Simulation summary

crystal, functional, drift velocity of electrons at 100 kV/cm [10⁷ cm/s]
spinel magnesium scandium sulfide, ensemble Monte Carlo (on r²SCAN's valleys corrected by HSE06), 0.56